Computed values

crystal; symmetry; system; theory; result
K2Co3(SO4)3(OH)2·2H2O; Cmc21; -; r2SCAN+U; "spin splitting between the valence band edges 0.02 eV; absolute difference between majority- and minority-spin CBM energies 0.09 eV"
half-Heusler VRuSb; -; Vac_V, in the growth that favours it most; r2SCAN with HSE06 band edges; defect formation energy of the -3 charge state for EF at the valence band edge 4.00 eV